DFT results

Compound  Symmetry  Theory  Result  experimental value
Y₃PSe₂  Immm  r2SCAN meta-GGA  shear modulus 51.6 GPa; Young's modulus 128 GPa; Poisson ratio 0.24; density 5.34 g/cm³; hydrostatic bulk modulus 83.6 GPa; universal anisotropy index 0.96  -
cesium tetrabromomanganate(II)  Pnma  r²SCAN+U+rVV10  shear modulus 5.5 GPa; Young's modulus 14.5 GPa; Poisson ratio 0.32; density 3.99 g/cm³; hydrostatic bulk modulus 13.0 GPa; universal anisotropy index 0.75  density = 3.92 g/cm³ (orthorhombic, X-ray density)
AlIn₄Zr₅  P4/mmm  r²SCAN+rVV10  shear modulus 59 GPa; Young's modulus 148 GPa  -
CeCuSn  P63mc  r2SCAN meta-GGA  shear modulus 43.4 GPa; Young's modulus 107 GPa; Poisson ratio 0.24; density 7.53 g/cm³; hydrostatic bulk modulus 63.2 GPa; universal anisotropy index 1.1  -
Pt₃Mg₂Sr  P6/mmm  r2SCAN meta-GGA  shear modulus 50.4 GPa; Young's modulus 130 GPa; Poisson ratio 0.29; density 10.3 g/cm³; hydrostatic bulk modulus 104 GPa; universal anisotropy index 0.08  -
Ga₂Ba₃As₄  C2/c  r²SCAN+rVV10  shear modulus 15.6 GPa; Young's modulus 41.7 GPa; Poisson ratio 0.34; density 5.28 g/cm³; hydrostatic bulk modulus 42.1 GPa; universal anisotropy index 5.9  -
Ta₇Ca₆N₁₄  P1̄  r2SCAN meta-GGA  shear modulus 138 GPa; Young's modulus 335 GPa  -
Bi₂TeS₂  R3̄m  r²SCAN+rVV10  shear modulus 19 GPa; Young's modulus 48 GPa  -
In₂Sc₂S  R3̄m  r2SCAN meta-GGA  shear modulus 27.4 GPa; Young's modulus 72.6 GPa; Poisson ratio 0.32; density 5.17 g/cm³; hydrostatic bulk modulus 66.0 GPa; universal anisotropy index 1.7  -
NbCu₂KS₄  Ama2  r2SCAN meta-GGA  shear modulus 11.2 GPa; Young's modulus 29.1 GPa; Poisson ratio 0.30; density 3.41 g/cm³; hydrostatic bulk modulus 22.7 GPa; universal anisotropy index 2.3  -
langasite-type NbAl₃Sr₃Si₂O₁₄  -  r2SCAN meta-GGA  shear modulus 56.2 GPa; Young's modulus 143 GPa; Poisson ratio 0.28; density 4.05 g/cm³; hydrostatic bulk modulus 106 GPa; universal anisotropy index 0.13  -
TaTi₂C₃  P3̄m1  r2SCAN meta-GGA  shear modulus 217 GPa; Young's modulus 520 GPa  -